Simulation summary

## Ge3Ta5C5Sn3 (P3m1, #156)
rev-vdW-DF2 results
conventional cell volume (16 atoms): 284.4 Å³

## Ti3AuZn2 (P4mm, #99)
DFT-r2SCAN results
conventional cell volume: 95.24 Å³
number of formula units Z: 1

## ZrS2Br2 (C2/m, #12)
BEEF-vdW results
conventional cell volume: 578.6 Å³
number of atoms in the cell: 20

## ordered In0.25Ga0.75P0.25As0.5Sb0.25 (P1, #1)
DFT-HSE06 results
conventional cell volume (8 atoms): 198.7 Å³
volume per atom: 24.83 Å³

## RbFeF4 (Pbcm, #57)
r2SCAN+U results
conventional cell volume (Z = 4): 367.4 Å³
volume per atom: 15.31 Å³

## Ir2Cu3Al3 (P-6m2)
SevenNet-l3i5 (machine-learned potential) results
conventional cell volume: 118.9 Å³
number of atoms in the cell: 8

## SrAuLiSi2 (I-4m2, #119)
DFT-PBEsol results
conventional cell volume: 188.7 Å³
number of formula units Z: 2

## VCu3 (P63/mmc, #194)
DFT-PBEsol results
remark: not the ground state
conventional cell volume: 95.96 Å³
number of formula units Z: 2

## La15Cu16InO16S16 (I4mm)
DFT-r2SCAN results
conventional cell volume: 2152 Å³
number of atoms in the cell: 128
volume per atom: 16.81 Å³

## BeZnCd4S6 (Cm, #8)
DFT-PBEsol results
conventional cell volume: 517.3 Å³
number of formula units Z: 2
volume per atom: 21.55 Å³

## Mg2TiO2(BO3) (Pbam, #55)
r2SCAN+U results
conventional cell volume: 351.0 Å³
number of atoms in the cell: 36

## CsLiMn2Sb2 (I4mm, #107)
r2SCAN+rVV10 results
conventional cell volume: 333.8 Å³
number of formula units Z: 2
volume per atom: 27.82 Å³

## FeS (P-6m2, #187)
DFT (LDA) results
remark: not the ground state
conventional cell volume: 24.19 Å³
number of atoms in the cell: 2

## Pt5CdP (P4/mmm, #123)
DFT-PBEsol results
conventional cell volume: 108.1 Å³
number of atoms in the cell: 7

## SnSi3O8 (P3, #143)
DFT-HSE06 results
conventional cell volume: 212.0 Å³
number of formula units Z: 1
volume per atom: 17.66 Å³

## fluorite-type AuGa2
revPBE+D3 results
conventional cell volume: 224.9 Å³
number of atoms in the cell: 12